Calculated properties

| Crystal | Space group | Functional | Result |
|---|---|---|---|
| BiZnF5 | C2/c | r2SCAN | energy above hull 61 meV/atom; cohesive energy 3.71 eV/atom; density 5.67 g/cm³; formation energy with spin-orbit coupling -2.455 eV/atom |
| LuO4N | Aem2, orthorhombic | r2SCAN+rVV10 shifted to the HSE06 gap | refractive index at 589 nm (along a) 1.88; refractive index at 589 nm (along b) 1.91; refractive index at 589 nm (along c) 1.78 |